Cu2AlGaSe2Te2 (C2) by r²SCAN+D4 => conventional cell volume 386.7 Å³, number of formula units Z 2
TiMo2N3 (P-3m1) by GGA-PBE => cell volume V 119.3 Å³, number of formula units Z 2, volume per atom 9.939 Å³